{"formula": "LiCoOsO4", "sg": "P4122", "xc": "PBE+U", "net magnetic moment [μB/formula unit]": 0.01}
{"formula": "Cd2TeSe", "sg": "P-4m2", "xc": "r2SCAN+rVV10", "total spin moment per formula unit [μB]": 0.00}